First-principles data

| crystal | symmetry | theory | result |
|---|---|---|---|
| trigonal Sn₂In₄AuAg₂ | P3̄m1, no. 164 | r2SCAN | unit cell volume (9 atoms) 219.3 Å³; volume per atom 24.37 Å³ |
| alpha-CsHF₂ | - | r2SCAN | unit cell volume 292.5 Å³; number of atoms in the cell 16 |
| tetragonal AuPdCs₂Cl₅ | P4/mmm, no. 123 | HSE06 | unit cell volume (9 atoms) 284.9 Å³ |
| rhombohedral CsSbI₆ | R3̄m, no. 166 | PBEsol+D3(BJ) | unit cell volume (hexagonal axes) 949.4 Å³; number of atoms in the cell 24 |
| AlB2-type TaB₂ | P6/mmm, no. 191 | PBE | unit cell volume 27.41 Å³; number of atoms in the cell 3 |
| KCoS2 | P4/nmm | PBE | unit cell volume 179.7 Å³; number of formula units Z 2 |
| hexagonal Ru₆CaP₄ | P6̄m2, no. 187 | r2SCAN | unit cell volume (11 atoms) 153.1 Å³; volume per atom 13.92 Å³ |
| BaCdC4 | Fmmm | PBEsol | unit cell volume 826.1 Å³; number of atoms in the cell 48 |